Simulation summary

r²SCAN+rVV10 run on PtAu2Zn (P4mm) finished: volume = 16 Å³ per atom
PBEsol + spin-orbit coupling run on C14 Laves phase Re2Sc finished: electron phonon coupling lambda = 0.51, three lowest branches share of lambda = 8 %, superconducting temperature = 1.6 K, superconducting temperature anisotropic = 1.8 K, superconducting temperature by McMillan's formula = 1.7 K, superconducting temperature by Allen and Dynes formula = 1.8 K [measured: superconducting temperature = 4.2 K (MgZn2 type)]
HSE06 + spin-orbit coupling run on GeHgS (P3m1), electron carriers finished: Seebeck coefficient at 300 K (doping 1e+18 per cm³) = -425 μV/K, Seebeck coefficient at 300 K (doping 1e+19 per cm³) = -232 μV/K, Seebeck coefficient at 300 K (doping 1e+20 per cm³) = -79 μV/K
PBEsol run on Ag4Zr, (001)-cut slab, ~14 Å thick ({110} of the parent cubic lattice) finished: density of states within about 0.2 eV of the Fermi level = 0.467 states/eV per atom